Compound; Space group; Functional; Result
monoclinic BeCdSn2SbAs3; No. 8; HSE06; "unit cell volume (Z = 2) 422.3 Å³; volume per atom 26.39 Å³"
tetragonal TaNbN2; No. 123; revTPSS; cell volume V (4 atoms) 43.21 Å³